* monoclinic WFeSe4 in P2/c, No. 13: PET-OMat-S (machine-learned potential) bulk modulus K 92 GPa
* orthorhombic AlInPSb in P2221, No. 17: DFT (LDA) harmonic mean of the directional hole effective masses 0.120 m_e
* Pd7InSb2 in I4/mmm: DFT (r2SCAN) modulus of elasticity in shear 42.3 GPa, elastic modulus 115 GPa, Poisson's ratio σ 0.36, mass per unit volume 10.2 g/cm^3, modulus of hydrostatic compression 141 GPa, universal elastic anisotropy index 1.3
* BaSr5SSe3Te2 in Cm: hybrid DFT (HSE06) average volume per atom 33.4 Å³ per atom